Computed values

| formula | space group | method | remark | magnetic moment [μB per formula unit] |
|---|---|---|---|---|
| Li2VS2 | Fmm2 | PBE | another spin order may be lower | 1.84 |
| Tl2HgSnSe4 | I-42m | r2SCAN+rVV10 | - | 0.00 |
| Ti8PdSi2Sb4 | I-42m | r2SCAN | - | 0.00 |
| BaS3Te | Pnma, orthorhombic | r2SCAN | - | 0.00 |
| CrCu2InO4 | C2/m, monoclinic | PBEsol+U | not the ground state | 0.00 |
| Ba2O6TiV | C2/c, monoclinic | r2SCAN | - | 0.00 |
| Bi2LaLi | P4/nmm, tetragonal | PBE | - | 0.00 |
| Cu3Ti2TaO8 | C2 | r2SCAN | - | 0.00 |
| Cr3Ta4V5 | P-6m2, hexagonal | r2SCAN | - | 0.00 |
| BaP2Pt2 | I4/mmm, tetragonal | PBEsol | - | 0.00 |
| HRu3 | P6322, hexagonal | r2SCAN | - | 0.00 |
| Fe2PrSi2 | I4/mmm, tetragonal | r2SCAN | 4f moments left out | 5.11 |
| TiCuAl2 | Imm2 | PBE | - | 0.20 |
| H7NaNb2 | Cmcm, orthorhombic | PBE | - | 0.00 |
| CrCs2PS5 | P21, monoclinic | r2SCAN+rVV10 | - | 0.00 |
| Zr7N8 | Fmm2 | LDA | - | 0.00 |
| Lu2Cu3In | P63/mmc | r2SCAN | - | 0.00 |
| B3CeClH12Li | I-43m, cubic | r2SCAN | - | 1.00 |
| Ni2PdPt | Pmmm, orthorhombic | PBE | - | 2.14 |
| AlCs2FeO4 | F-43m, cubic | r2SCAN+U | - | 0.00 |
| L12 Sn3U | - | HSE12s | not the ground state; doubtful | 2.64 |
| O6Sc2W | Pbcn, orthorhombic | r2SCAN | - | 0.00 |
| Ba2HfO6Sn | Fm-3m, cubic | r2SCAN+rVV10 | - | 0.00 |
| lutetium pyrosilicate (Lu2Si2O7) | Fd-3m, cubic | r2SCAN | - | 0.00 |
| CrN4NbTa2 | R3m, rhombohedral | LDA | doubtful: the result may owe much to the strain of another method's geometry; another spin order may be lower | 2.47 |
| O12Sr3V5 | I41/acd, tetragonal | r2SCAN+U | - | 7.0 |
| CuGaMg2Te4 | I-42m, tetragonal | HSE06+D3 | - | 0.00 |
| Co3Mn | R-3m, rhombohedral | optB86b-vdW | - | 6.79 |
| Mg2Cu3Zn | R-3m | r2SCAN | - | 0.00 |
| Li2Ga2Se3S | Pc | PBE | - | 0.00 |
| CuGaGeTe4 | I-4 | r2SCAN+rVV10 | - | 0.00 |
| Mn2O5Y2 | P-4m2, tetragonal | r2SCAN+U | - | 0.00 |